Simulation summary

Compound	Symmetry	System	Method	Result	lab value
Ca₂Rh	Fm3̄m	-	r²SCAN, harmonic	upper edge divided by lower edge of the lowest-frequency gap in the r2SCAN phonon spectrum (set to 1 without a gap) 1; r2SCAN-calculated energy of zero-point motion 23.1 meV/atom; vibrational entropy S_vib at 298 K (r2SCAN) 122.7 J/(mol K)	-
niobium monosulfide (NbS)	P6̄m2	-	r²SCAN, harmonic	upper edge divided by lower edge of the lowest-frequency gap in the r2SCAN phonon spectrum (set to 1 without a gap) 1.23; r2SCAN-calculated energy of zero-point motion 45.9 meV/atom; vibrational entropy S_vib at 298 K (r2SCAN) 48.6 J/(mol K)	-
high-temperature clinoenstatite (MgSiO3)	C2/c	-	r²SCAN, harmonic	upper edge divided by lower edge of the lowest-frequency gap in the r2SCAN phonon spectrum (set to 1 without a gap) 1.02; r2SCAN-calculated energy of zero-point motion 92.5 meV/atom; vibrational entropy S_vib at 298 K (r2SCAN) 67.0 J/(mol K)	MgSiO3 (enstatite, Pbca): standard entropy 67.86 J/(mol K) (298 K)
Pd₃Pb₂Te	Cmcm	-	r²SCAN, harmonic	upper edge divided by lower edge of the lowest-frequency gap in the r2SCAN phonon spectrum (set to 1 without a gap) 1; r2SCAN-calculated energy of zero-point motion 17.5 meV/atom; vibrational entropy S_vib at 298 K (r2SCAN) 285.0 J/(mol K)	-
AuInAl	P4/nmm	-	r²SCAN, harmonic	upper edge divided by lower edge of the lowest-frequency gap in the r2SCAN phonon spectrum (set to 1 without a gap) 1.31; r2SCAN-calculated energy of zero-point motion 27.5 meV/atom; vibrational entropy S_vib at 298 K (r2SCAN) 114.0 J/(mol K)	-
PdIn	Pm3̄m	-	r²SCAN, harmonic	upper edge divided by lower edge of the lowest-frequency gap in the r2SCAN phonon spectrum (set to 1 without a gap) 1; r2SCAN-calculated energy of zero-point motion 19.2 meV/atom; vibrational entropy S_vib at 298 K (r2SCAN) 89.8 J/(mol K)	-
Ba6SrYb2Al6O18	R-3m	-	r²SCAN, harmonic	upper edge divided by lower edge of the lowest-frequency gap in the r2SCAN phonon spectrum (set to 1 without a gap) 1.03; r2SCAN-calculated energy of zero-point motion 61.9 meV/atom; vibrational entropy S_vib at 298 K (r2SCAN) 785 J/(mol K)	-
cadmium pyrotantalate (Cd2Ta2O7)	Fd3̄m	element: Cd	r²SCAN, harmonic	upper edge divided by lower edge of the lowest-frequency gap in the r2SCAN phonon spectrum (set to 1 without a gap) 1.02; r2SCAN-calculated energy of zero-point motion 58.7 meV/atom; vibrational entropy S_vib at 298 K (r2SCAN) 274 J/(mol K); mean vibration frequency of cadmium atoms with the r²SCAN meta-GGA 98 cm^-1; average force constant of the Cd atoms from the r2SCAN meta-GGA 93 N/m; RMS displacement of Cd along one axis at 0 K (r2SCAN) 0.0439 Å	-
Hg3ZnTe4	I-42m	-	r²SCAN+rVV10, harmonic	upper edge divided by lower edge of the lowest-frequency gap in the r2SCAN phonon spectrum (set to 1 without a gap) 1.12; r2SCAN-calculated energy of zero-point motion 17.6 meV/atom; vibrational entropy S_vib at 298 K (r2SCAN) 406.4 J/(mol K)	-
NiAs-type MgTe	P63/mmc	-	r²SCAN+rVV10, harmonic	upper edge divided by lower edge of the lowest-frequency gap in the r2SCAN phonon spectrum (set to 1 without a gap) 1.14; r2SCAN-calculated energy of zero-point motion 26.1 meV/atom; vibrational entropy S_vib at 298 K (r2SCAN) 75.8 J/(mol K)	MgTe (phase not stated): standard entropy 74.48 J/(mol K) (298.15 K)
Li₁₈ZnNi₃Mn₄(CO₃)₈F₁₈	P1̄	-	r²SCAN, harmonic	upper edge divided by lower edge of the lowest-frequency gap in the r2SCAN phonon spectrum (set to 1 without a gap) 1.01; r2SCAN-calculated energy of zero-point motion 85.4 meV/atom; vibrational entropy S_vib at 298 K (r2SCAN) 1224 J/(mol K)	-
rock-salt scandium monoselenide (ScSe)	-	at: L	r²SCAN, harmonic	upper edge divided by lower edge of the lowest-frequency gap in the r2SCAN phonon spectrum (set to 1 without a gap) 1; r2SCAN-calculated energy of zero-point motion 28.6 meV/atom; vibrational entropy S_vib at 298 K (r2SCAN) 70.6 J/(mol K); frequency of the lowest-lying L-point phonon mode with the r²SCAN functional (negative if unstable) 38 cm^-1	-